copper niobium oxide (Cu$_{3}$NbO$_{4}$) (space group No. 197) was studied in DFT-r2SCAN, where its unit-cell volume equals 848.6 Å³ and its number of atoms in the cell equals 64.
Within vdW-DF2, copper yttrium sulfide (CuYS$_{2}$) (space group No. 115) is found to have a unit-cell volume (4 atoms) of 102.5 Å³.
Within DFT-PBEsol, the Mg-Pd-Ag compound MgPdAg$_{2}$ (space group No. 123) is found to have a unit-cell volume (4 atoms) of 64.12 Å³.
copper scandium selenide (CuScSe$_{2}$) (space group No. 122) was studied in DFT-HSE06, where its unit-cell volume equals 394.8 Å³ and its number of formula units Z equals 4.
Within DFT (LDA), Li$_{3}$VS$_{3}$Se (space group No. 160) is found to have a unit-cell volume (hexagonal axes, 24 atoms) of 589.5 Å³.
NaLiZnS2 (space group P3m1) was studied in r2SCAN+rVV10, where its unit-cell volume (Z = 1) equals 89.30 Å³.
Mn$_{6}$Zn$_{2}$CN (space group No. 225) was studied in MACE-MPA-0 (machine-learned potential), where its unit-cell volume (Z = 4) equals 463.7 Å³ and its volume per atom equals 11.59 Å³.
barium scandium niobium oxide (Ba$_{2}$ScNbO$_{6}$) (space group No. 123) was studied in MACE-MPA-0 (machine-learned potential), where its unit-cell volume (Z = 1) equals 145.7 Å³.
Within PBE+D3, lead oxide (PbO) (space group No. 129) is found to have a unit-cell volume (4 atoms) of 81.28 Å³.
Within DFT-PBEsol, the Pd-Pt-Au-Ag compound Pd$_{2}$Pt$_{5}$Au$_{3}$Ag (space group No. 8) is found to have a unit-cell volume (Z = 2) of 344.5 Å³.
the Pm-Pd-In compound PmPd$_{2}$In (space group No. 225) was studied in DFT-r2SCAN, where its unit-cell volume (16 atoms) equals 322.4 Å³.
Within SCAN, yttrium palladium germanide (Y$_{2}$PdGe) (space group No. 38) is found to have a unit-cell volume of 180.6 Å³ and a number of formula units Z of 2.
Within DFT-PBE, AlHfTaO6 (space group Fdd2) is found to have a unit-cell volume (72 atoms) of 905.8 Å³.
Within r2SCANh, BiZn8In7Al8O32 (space group C2/m) is found to have a unit-cell volume (112 atoms) of 1299 Å³.
Tm2CO (space group C2/c) was studied in DFT-r2SCAN, where its unit-cell volume (32 atoms) equals 457.6 Å³ and its volume per atom equals 14.30 Å³.
Within DFT-r2SCAN, ScZr$_{2}$N$_{2}$Te (space group No. 194) is found to have a unit-cell volume of 184.2 Å³, a number of atoms in the cell of 12 and a volume per atom of 15.35 Å³.